DFT results

compound  symmetry  functional  remark  unit cell volume [Å³]  number of formula units Z
Fe₂Cr₃O₁₂  P2₁/c, No. 14  CHGNet 0.3.0 (machine-learned potential)  not the ground state  1071  4